Computed values

Crystal; Space group; Case; Method; Result; measured
Sc-Ag-In compound ScAg2In; P6_3/mmc, hexagonal; -; DFT (r2SCAN); "states at the Fermi level per eV per atom of its element (Sc 3d) 1.38; states at the Fermi level per eV per atom of its element (Ag 4d) 0.071; states at the Fermi level per eV per atom of its element (In 5s) 0.022; states at the Fermi level per eV per atom of its element (In 5p) 0.55"; -
hafnium titanium oxide (HfTi2O6); C2/m, monoclinic; -; PBEsol+DMFT; "largest lasting moment of a d shell in the paramagnet 0.000 μB; largest instantaneous moment of a d shell 1.167 μB"; -
Sr2GeS4; P2_1/m, monoclinic; -; r²SCAN+rVV10; "mean Bader basin volume (Sr) 19.0 Å³; mean Bader basin volume (Ge) 12.1 Å³; mean Bader basin volume (S) 31.0 Å³"; -
Hf-Ta-Mn compound HfTa3Mn8; P3m1, trigonal; -; r²SCAN + SOC; spin magnetisation 0.35 T; -
strontium lanthanum iron oxide (SrLaFeO4); I4mm, tetragonal; -; DFT (r2SCAN); "Neel temperature 378 K; mean field temperature 857 K; Curie Weiss temperature -782 K; magnon bandwidth 98 meV; fastest magnon speed 41 km/s"; SrLaFeO4 (K2NiF4 type, I4/mmm): Néel temperature 380 K
Sr3O6As; Cmc2_1, orthorhombic; (010) slab, outermost layer 2 O, subsurface O, As and 3 Sr, from the bulk band edges; DFT (r2SCAN); surface ionization energy 6.55 eV; -
Ca4SbBr5; Cmmm; temperature: 300, bands: hse06, carriers: holes, doping: 19; derived from HSE06 and from r²SCAN's bands fitted to HSE06's (with spin-orbit coupling); computed band gap with spin-orbit coupling 2.37 eV; -
hexagonal BN(0001)/LuTaO4(010) heterointerface; -; -; r²SCAN+rVV10 with HSE06 band edges; "valence offset (film less substrate) 2.21 eV; conduction offset (film less substrate) 2.02 eV"; -
trigonal Se; P3_121, trigonal; -; DFT (r2SCAN); electronic permittivity by r2SCAN 10.53; electronic permittivity 7 (gray (trigonal), in the basal plane, high frequency)
actinium copper cobalt oxide (Ac3Cu2CoO9); P-3m1, trigonal; -; r²SCAN+U; net moment 0.00 μB per atom; -
CeK2I4Br2; C2/m, monoclinic; -; r²SCAN+rVV10; "nearest neighbours (Ce–Br) 2.77 Å; nearest neighbours (Ce–I) 3.01 Å; nearest neighbours (K–Br) 3.28 Å"; -
Rb4MgF6; R-3c; at 300 K; DFT (r2SCAN); "frequency below which heat is carried in 100 nm grains (50%) 45 cm-1; frequency below which heat is carried in 100 nm grains (90%) 177 cm-1"; -
scandium bismuth nitride (Sc2BiN); P4/nmm, tetragonal; -; DFT (r2SCAN); "permittivity at 633 nm (ε1) 10; permittivity at 633 nm (ε2) 12"; -
Er2CuS2O14Te2; P-1, triclinic; -; DFT (r2SCAN); "highest phonon frequency 1247 cm-1; highest longitudinal phonon frequency at gamma 1247 cm-1; mean phonon frequency 426 cm-1; Debye temperature of the mean phonon frequency 817 K; widest phonon gap 215 cm-1; zero point energy 79.2 meV/atom"; -
KZnBe3F9; P-6c2; -; DFT (r2SCAN); "refractive indices for light polarised (across c) 1.365; refractive indices for light polarised (along c) 1.360"; -
CdCu2GeS4; Pmn2_1, orthorhombic; at 12 GPa; Hartree-Fock; computed band gap 9.35 eV; CdCu2GeS4 (wurtz-stannite, Pmn21) at ambient pressure: band gap 2.0 eV (300 K, average or recommended value)